DFT results

| compound | symmetry | method | remark | result |
|---|---|---|---|---|
| HfNa<sub>2</sub>S<sub>3</sub> | C2/m, monoclinic | r²SCANh | - | unit cell volume (Z = 4) 497.0 Å³; volume per atom 20.71 Å³ |
| Ga<sub>2</sub>CS | P3m1, trigonal | PET-MAD-S 1.6 (machine-learned potential) | - | unit cell volume (Z = 1) 64.07 Å³; volume per atom 16.02 Å³ |
| GaAl<sub>2</sub>NP<sub>2</sub> | P3m1, trigonal | PBEsol | - | unit cell volume (6 atoms) 102.8 Å³ |
| Ru4PbSi3 | R3 | r²SCAN | - | unit cell volume (hexagonal axes, 24 atoms) 351.6 Å³ |
| K2Ni3Se4Zn | C2 | r²SCAN+rVV10 | - | unit cell volume (20 atoms) 417.6 Å³; volume per atom 20.88 Å³ |
| FeZr<sub>3</sub>Se<sub>6</sub> | R-3, rhombohedral | PBEsol | - | unit cell volume (hexagonal axes) 630.5 Å³; number of formula units Z 3 |
| PdScSi | Pnma, orthorhombic | r²SCAN+rVV10 | - | unit cell volume 196.6 Å³; number of atoms in the cell 12; volume per atom 16.38 Å³ |
| SnKP | P6<sub>3</sub>mc, hexagonal | rev-vdW-DF2 | - | unit cell volume (Z = 2) 181.2 Å³ |
| tricalcium arsenate | R-3m, rhombohedral | r²SCAN | - | unit cell volume (hexagonal axes, 39 atoms) 489.1 Å³; volume per atom 12.54 Å³ |
| Pt<sub>5</sub>Cr<sub>3</sub> | Cmmm, orthorhombic | r²SCAN | - | unit cell volume 233.4 Å³; number of formula units Z 2 |
| ordered InSb<sub>0.4</sub>As<sub>0.6</sub> | C2, monoclinic | r²SCAN | - | unit cell volume (20 atoms) 620.9 Å³ |
| PbRbI<sub>2</sub>Br | P4/mmm, tetragonal | PBEsol | - | unit cell volume (Z = 1) 229.4 Å³ |
| Pd3Te8 | R-3 | PBEsol | - | unit cell volume (hexagonal axes, 33 atoms) 806.1 Å³ |
| ordered InTe<sub>0.5</sub>S<sub>0.5</sub> | Ima2, orthorhombic | SevenNet-0 (machine-learned potential) | doubtful: it relaxed to a cell whose proportions differ from the given one's by over 8% | unit cell volume 503.9 Å³; number of atoms in the cell 16 |
| KH<sub>2</sub>PO<sub>3</sub>Te | Cm, monoclinic | PBEsol | - | unit cell volume 260.1 Å³; number of formula units Z 2 |
| Cu<sub>3</sub>AgRh<sub>2</sub> | P4/mmm, tetragonal | r²SCAN | - | unit cell volume (Z = 1) 79.91 Å³; volume per atom 13.32 Å³ |